| Crystal | Symmetry | System | Theory | Remark | Result |
|---|---|---|---|---|---|
| thallium silver gallium sulfide (TlAg2GaS4) | I-4, tetragonal | - | DFT-r2SCAN | - | field gradient Vzz (S) -8.78 ×10²¹ V/m²; field gradient's asymmetry (S) 0.83; quadrupole coupling size (S) 14.7 MHz; highest NQR line (S) 8.16 MHz |
| CaCrRh2 intermetallic | P4/mmm, tetragonal | 3 GPa | DFT (LDA) | - | net moment 0.32 μB/atom |
| calcium gallium germanide (Ca3Ga2Ge4) | C2/m, monoclinic | - | DFT-r2SCAN | - | mean Bader basin volume (Ca) 14.7 Å³; mean Bader basin volume (Ga) 19.2 Å³; mean Bader basin volume (Ge) 29.3 Å³ |
| Si–Sb–Te glass (20 at.% Si, 43 at.% Sb and 37 at.% Te) | - | - | r2SCAN with HSE06's shift | a learned potential made the glass | refractive index at 1550 nm 4.529 |
| Hf3Ge3N8 | R-3m, rhombohedral | (11-20) plane strained biaxially by -3% | DFT-PBEsol | - | lowest optical phonon at the zone centre (negative if imaginary) 71.39 cm⁻¹; mean electronic relative permittivity 8.546; long-wavelength refractive index (mean over directions) 2.923 |
| LuBiO4 | C2/c | - | DFT-r2SCAN | - | mean Bader charge (Lu) 2.27 e; mean Bader charge (Bi) 2.57 e; mean Bader charge (O) -1.21 e |
| calcium scandium selenide (CaSc3Se4) | P4/mmm, tetragonal | - | DFT-r2SCAN | - | states at the Fermi level per eV per atom of its element (Ca 3d) 0.18; states at the Fermi level per eV per atom of its element (Sc 3d) 1.16; states at the Fermi level per eV per atom of its element (Se 4p) 0.059 |
| hafnium tin telluride (HfSn15Te16) | R-3m, rhombohedral | - | r2SCAN+rVV10 | - | density 6.63 g/cm³; energy above competing phases 68 meV/atom; cohesive energy 3.36 eV/atom; states at Fermi level 0.31 per eV per atom |
| epsilon-bismuth oxide | Pccn, orthorhombic | O interstitial (O(i)) | DD-RSH-CAM | - | transition level above valence band (+2/+1) 0.88 eV; transition level below conduction band (+2/+1) 3.07 eV; transition level above valence band (-1/-2) 2.07 eV; transition level below conduction band (-1/-2) 1.87 eV |
| CrMgSi2O6 | C2/c, monoclinic | - | DFT-HSE06 | - | sizes of the largest moments within atomic spheres (Cr) 3.14 μB |
| tetragonal copper manganese arsenide | - | (100) slab, outermost layer a half-occupied layer of MnCuAs, subsurface MnCuAs | DFT-r2SCAN | - | work function 4.26 eV |
| TaSiC2 | P-4m2, tetragonal | neutral C antisite on the Si site (C(Si)), 32-atom supercell, referenced to the pure elements | PET-MAD-S 1.6 (machine-learned potential) | - | defect formation energy 4.74 eV |
| In2AgSbTe2 | Cmc2_1, orthorhombic | Te antisite on the Sb site (Te(Sb)), in the growth limit that most favours this defect | r2SCAN+rVV10 with HSE06 band edges | further charges may be stable | formation energy with Fermi level at valence band top (charge +1) -0.29 eV; formation energy with Fermi level at valence band top (charge -1) 0.55 eV |
| silver chromium tantalum sulfide (AgCrTaS4) | Imma, orthorhombic | - | DFT-r2SCAN | - | resistivity times mean free path along worst axis 46.5 ×10⁻¹⁶ Ω m²; spin polarisation of current 21 % |
| HfZrCu4Al2 | P-6m2 | - | DFT-r2SCAN | - | states at Fermi level with spin-orbit coupling 0.33 per eV per atom; cohesive energy with spin-orbit coupling 4.67 eV/atom |
| C14H28Cu2O20 | P-1, triclinic | (010) slab, outermost layer HO (out of H2O), subsurface H (out of H2O) and H, from the bulk band edges | r2SCAN+rVV10 | - | surface ionization energy 5.68 eV |